DFT results

Sc₃Au₂ (space group P4/mbm); r²SCAN; logarithmic derivative of the magnetic moment with respect to volume -1.48; bulk modulus under hydrostatic loading 98.7 GPa
β-zinc pyrophosphate (space group C2/m); HSE06; calculated band gap E_g 5.89 eV
HfTiAg₂ (space group P4mm); r²SCAN; worst-axis resistivity scaling figure of merit ρ_0 × λ 21.8 ×10⁻¹⁶ Ω m²
Li2TlAsO4 (space group I-42m); HISS+SOC; calculated smallest direct gap 4.459 eV
platinum diselenide (space group Pbca); r2SCAN+rVV10; slope of E_g versus pressure -151 meV/GPa; calculated slope of E_g versus the natural logarithm of volume 4.59 eV; calculated dE_g^dir/d ln V 7.16 eV; bulk modulus under hydrostatic loading 30.3 GPa
Y4IrTeSe2 (space group P2/m); r2SCAN+rVV10; ΔE_f -1.61 eV/atom
NbPdAu2 (space group P4/mmm); r²SCAN; width of the hyperbolic region 0.00 eV; avg. Im ε_inter for λ from 800 to 2500 nm 42
Mo₂CrNiN (space group P4/mmm), on the lattice of Mo2CrPtN; MN15-L (remark: doubtful); magnetic moment per atom 0.23 μ_B/atom
Mg2SnS4 (space group P4122); r²SCAN; shear modulus 28.7 GPa; Young's modulus E 75.5 GPa; Poisson ratio (ν) 0.32; calculated density 3.25 g/cm^3; bulk modulus under hydrostatic loading 68.5 GPa; universal elastic anisotropy index 1.2 [experimental value: Mg2SnS4 (orthorhombic, Pnma): density 3.237 g/cm³ (single crystal, calculated from X-ray cell)]
mullite-type Bi₂Al₄O₉, Fe-on-Al substitution (Fe_Al), site 4e at 0 0 0.26; r2SCAN with HSE06 band edges; ZPL (e⁻ capture at q = +1) 2.82 eV; relaxation energy for electron capture in charge state +1 1.14 eV; mean phonon energy E_ph for capture of an electron by the +1 charge state 78 meV; Huang–Rhys factor (lower bound) for electron capture in the +1 charge state 14.6; PL peak position for radiative electron capture by the +1 charge state 1.68 eV
HfZrMoRh (space group P4mm); PBEsol; average DOS within approximately ±0.4 eV of the Fermi level 0.777 states/eV per atom
glassy Ge₂₇As₂₂Se₅₁; r2SCAN+rVV10 (remark: a learned potential made the glass); mass density (ρ) 4.483 g/cm^3; elastic modulus 22.3 GPa; ⟨CN⟩ 2.76; average bond length 2.421 angstrom; energy of formation from the elements -0.112 eV/atom
HfZr3Sb2P2 (space group P3m1), -1.5% biaxial strain in the (10-10) plane; r2SCAN+SOC; calculated band gap E_g 0.00 eV
Cs₃MnO₃(001) slab (space group P1̄), top layer O, then Cs, from the bulk band edges; HSE06 (remark: The ionisation energy lies outside the usual range, so it may be wrong); surface electron affinity -0.90 eV
NiV2S6 (space group C2/m); r2SCAN+rVV10; mean Bader atomic volume of nickel 11.4 Å3; mean Bader atomic volume of vanadium 8.3 Å3; mean Bader atomic volume of sulfur 20.9 Å3
MnRh₅Zn₂ (space group I4/mmm); r²SCAN; average QTAIM charge of Mn 0.92 e; average QTAIM charge of Rh -0.35 e; average QTAIM charge of Zn 0.41 e
CoRuZnSn (space group F-43m); r²SCAN; free-carrier plasma frequency 4.62 eV; v_F,rms 6.56 ×10⁵ m/s; ρ_0 × λ 15.3 ×10⁻¹⁶ Ω m²
LaRh₂Cu₃ (space group P6/mmm); r²SCAN; CIELAB lightness 82; a* value 5; yellowness (b*) 2; C*_ab 5
LiPF6 (space group Fm-3m); r2SCAN+D4; average volume per atom 11.8 Å³ per atom
TiMo₂S₅Se (space group P3m1); GFN1-xTB (tight binding) (remark: doubtful: it relaxed to a cell whose proportions differ from the given one's by over 8%); lowest ω_opt(Γ) (< 0 if imaginary) 18.51 1/cm
In₄As₃P (space group Pmm2), P-on-In antisite defect (P_In), site 1a at 0 0 0; HSE06; (1+/2+) charge transition level above the VBM 0.62 eV; (1+/2+) charge transition level below the CBM 0.02 eV; (0/1+) charge transition level above the VBM 0.64 eV; (0/1+) charge transition level below the CBM 0.00 eV
BeZn₃SeTe₃ (space group Cm); vdW-DF3-opt1; harmonic average of the effective mass of holes over crystal directions 0.288 m_e
Rb₂Ba₂O (space group P6₃/mmc), wavelength: 633, thickness: 10; r²SCAN; minimum ħω_p over polarizations 1.43 eV; ratio of the second-largest to the largest principal plasma energy 0.61; photon-energy span of the optically clear window above the lowest-lying plasmon mode 0.00 eV; reflectivity at 633 nm 43 %; LSPR quality factor −ε′/ε″ (λ = 633 nm) 0.42; L* value 74
La₃Pt₄Zn₄ (space group Immm); r²SCAN; worst-axis resistivity scaling figure of merit ρ_0 × λ 28.3 ×10⁻¹⁶ Ω m²